Computed values

Q: What does r²SCAN+rVV10 with HSE06 band edges give for the orthorhombic AlInN2 (110) [wurtzite (10-10)]/tetragonal zinc thiogallate (100) heterojunction, fit 2?
A: The VBO (AlInN2 relative to ZnGa2S4) is 1.31 eV and the CBO (AlInN2 relative to ZnGa2S4) is 0.250 eV.

Task: estimate the r²SCAN+rVV10 with HSE06 band edges result for P21/m PbTi3O7(100) on R3m GeTe(11-20).
Answer: VBO (PbTi3O7 relative to GeTe) -2.69 eV and CBO (PbTi3O7 relative to GeTe) -0.107 eV

Task: estimate the r²SCAN+rVV10 with HSE06 band edges result for F-43m ZnS(110) on F-43m CuBr(110) (remark: not checked against measurements).
Answer: VBO (ZnS relative to CuBr) -0.97 eV and CBO (ZnS relative to CuBr) 0.25 eV

Task: estimate the r²SCAN+rVV10 with HSE06 band edges result for the cubic argon (100)/rhombohedral gallium oxide (01-12) heterojunction.
Answer: VBO (Ar relative to Ga2O3) -3.09 eV and CBO (Ar relative to Ga2O3) 2.68 eV

Q: What does r²SCAN+rVV10 with HSE06 band edges give for F-43m AlAs(110) on F-43m BP(110)?
A: The VBO (AlAs relative to BP) is -0.57 eV and the CBO (AlAs relative to BP) is -0.55 eV.

Q: What does r²SCAN+rVV10 with HSE06 band edges give for the rhombohedral CaSnF6 (01-12)/monoclinic barium orthotitanate (001) heterojunction?
A: The VBO (CaSnF6 relative to Ba2TiO4) is -4.61 eV and the CBO (CaSnF6 relative to Ba2TiO4) is -2.40 eV.

Task: estimate the r²SCAN+rVV10 with HSE06 band edges result for P-3m1 Ge2Sb2Te5(0001) on F-43m CdSe(111)A.
Answer: VBO (Ge2Sb2Te5 relative to CdSe) 0.400 eV and CBO (Ge2Sb2Te5 relative to CdSe) -0.658 eV

Q: What does r²SCAN+rVV10 with HSE06 band edges give for the hexagonal gadolinium indate (11-20)/tetragonal Ga2AsP (100) [zincblende (110)] heterojunction (remark: 4f levels left out)?
A: The VBO (GdInO3 relative to Ga2AsP) is -2.49 eV and the CBO (GdInO3 relative to Ga2AsP) is -0.71 eV.

Task: estimate the r²SCAN+rVV10 with HSE06 band edges result for Fdd2 Sr3P4(110) on Fd-3m Ge(100).
Answer: VBO (Sr3P4 relative to Ge) -0.884 eV and CBO (Sr3P4 relative to Ge) -0.0538 eV

Task: estimate the r²SCAN+rVV10 with HSE06 band edges result for P-3m1 Ge2Sb2Te5(0001) on F-43m VFeSb(110).
Answer: VBO (Ge2Sb2Te5 relative to VFeSb) 0.52 eV and CBO (Ge2Sb2Te5 relative to VFeSb) -0.59 eV

Task: estimate the r²SCAN+rVV10 with HSE06 band edges result for the cubic aluminum phosphide (110)/hexagonal lanthanum bromide (11-20) heterojunction.
Answer: VBO (AlP relative to LaBr3) 2.04 eV and CBO (AlP relative to LaBr3) -0.10 eV

Task: estimate the r²SCAN+rVV10 with HSE06 band edges result for the trigonal magnesium chloride (0001)/cubic beryllium carbide (111) heterojunction.
Answer: VBO (MgCl2 relative to Be2C) -5.34 eV and CBO (MgCl2 relative to Be2C) -0.247 eV

Task: estimate the r²SCAN+rVV10 with HSE06 band edges result for the rhombohedral gallium oxide (0001)/cubic tin telluride (111) heterojunction.
Answer: VBO (Ga2O3 relative to SnTe) -4.33 eV and CBO (Ga2O3 relative to SnTe) 0.0532 eV

Q: What does r²SCAN+rVV10 with HSE06 band edges give for the cubic zinc sulfide (111)A/orthorhombic barium disilicate (100) heterojunction?
A: The VBO (ZnS relative to BaSi2O5) is 2.26 eV and the CBO (ZnS relative to BaSi2O5) is -1.02 eV.

Q: What does HSE give for F-43m CuBr(110) on I-42d ZnSnP2(110) (remark: not checked against measurements)?
A: The VBO (CuBr relative to ZnSnP2) is -0.08 eV and the CBO (CuBr relative to ZnSnP2) is 0.38 eV.

Q: What does r²SCAN+rVV10 with HSE06 band edges give for the cubic barium sulfide (100)/tetragonal CdZnTe2 (001) [zincblende (100)] heterojunction?
A: The VBO (BaS relative to CdZnTe2) is -1.19 eV and the CBO (BaS relative to CdZnTe2) is 0.342 eV.